P1 Rh3 Y1 [#107] by r²SCAN → cell volume 163.4 Å³, number of formula units Z 2
FrLuS2 [P63/mmc] by GGA-PBEsol → cell volume 219.2 Å³, number of formula units Z 2, volume per atom 27.40 Å³
MgZnO2 [Pna21] by r²SCAN → cell volume 189.0 Å³, number of formula units Z 4
PdCu2Au9 [P4/mmm] by r²SCAN → cell volume (Z = 1) 196.4 Å³